{"formula": "CSi4", "sg": "Imma", "xc": "GFN1-xTB (tight binding)", "volume of the conventional unit cell (20 atoms) [Å³]": 341.9}
{"formula": "ScIn2GaO6", "sg": "R3", "xc": "SevenNet-l3i5+D3(BJ) (machine-learned potential)", "cell volume (hexagonal axes) [Å³]": 356.7, "number of atoms in the cell": 30}
{"formula": "CsCl-type CaPd", "sg": "Pm-3m", "xc": "r²SCAN", "unit cell volume [Å³]": 43.02, "number of atoms in the cell": 2, "volume per atom [Å³]": 21.51}
{"formula": "Cs2Cu2CrTe4", "sg": "C2/m", "xc": "GGA-PBEsol", "volume of the unit cell (Z = 2) [Å³]": 517.9}
{"formula": "Zr2TaNbN4", "sg": "Pmm2", "xc": "PET-MAD-S 1.6 (machine-learned potential)", "unit cell volume (8 atoms) [Å³]": 90.34}
{"formula": "Cs2CuScCl6", "sg": "P-3m1", "xc": "PET-OMat-S (machine-learned potential)", "unit cell volume [Å³]": 295.9, "number of atoms in the cell": 10}
{"formula": "CsCl-type IrAl", "xc": "rev-vdW-DF2", "cell volume V [Å³]": 27.16, "number of atoms in the cell": 2, "volume per atom [Å³]": 13.58}
{"formula": "Sc8Rh7", "sg": "Pm-3m", "xc": "r²SCAN", "volume of the unit cell [Å³]": 263.4, "number of atoms in the cell": 15, "volume per atom [Å³]": 17.56}
{"formula": "Ba2CaBi2", "sg": "P-3m1", "xc": "PBEsol+D3(BJ)", "unit cell volume (Z = 1) [Å³]": 196.0}
{"formula": "Mn5Fe", "sg": "Cmmm", "xc": "SevenNet-0 (machine-learned potential)", "unit cell volume [Å³]": 129.4, "number of atoms in the cell": 12, "volume per atom [Å³]": 10.78}
{"formula": "Fe3PtPd2", "sg": "P4/mmm", "xc": "GGA-PBE", "cell volume (Z = 1) [Å³]": 83.37}
{"formula": "MgCd2ZnS4", "sg": "P-42m", "xc": "GAM", "unit cell volume [Å³]": 193.9, "number of atoms in the cell": 8}